Crystal & Symmetry & Theory & Remark & Bulk modulus divided by modulus of rigidity & Longitudinal elastic wave velocity (v$_l$) [km s⁻¹] & Transverse sound velocity [km s⁻¹] & v$_m$ [km s⁻¹] & Debye characteristic temperature [K] & Lower limit of lattice thermal conductivity [W m-1 K-1] \\
\hline
triclinic Pd$_{13}$Ge$_2$ & No. 2 & r2SCAN & metallic, and in good metals electrons carry most of the heat & 5.09 & 4.31 & 1.70 & 1.93 & 233 & 0.71 \\